DFT results

1. TaV6W5 (Immm): r2SCAN reflectance (450 nm) 55 %, reflectance (550 nm) 55 %, reflectance (633 nm) 54 %, reflectance (650 nm) 54 %